According to r²SCAN+U, triclinic cobalt metavanadate has a mean on site force constant (Co) of 177 N/m, a mean on site force constant (V) of 623 N/m and a mean on site force constant (O) of 248 N/m.